Calculations on CsRbCu4V2S8 (Pm, No. 6) with HSE06 hybrid DFT yield a maximum phonon frequency at Γ (simulation cell) of 495.7 cm^-1 and an alloy formation enthalpy from the Ama2 parent compounds RbCu2VS4 and CsCu2VS4 of 0.822 meV atom⁻¹. With HISS, we obtain for Hf3In (Fmmm, No. 69) a maximum phonon frequency at Γ (simulation cell) of 169.7 cm^-1. Calculations on SnGeS4 (P21, No. 4) with DFT (PBEsol) yield a maximum phonon frequency at Γ (simulation cell) of 404.7 cm^-1 and an alloy formation enthalpy from the P21 parent compounds SnS2 and GeS2 of -15.61 meV atom⁻¹. Calculations on NiPtF6 (R-3) with DFT (PBEsol) yield a maximum phonon frequency at Γ (simulation cell) of 556.0 cm^-1 and a highest spin magnetic moment among all atomic sites of 1.610 μ_B. Calculations on Cd2Zn4Se4STe (P1, No. 1) with r2SCAN meta-GGA yield a maximum phonon frequency at Γ (simulation cell) of 301.1 cm^-1.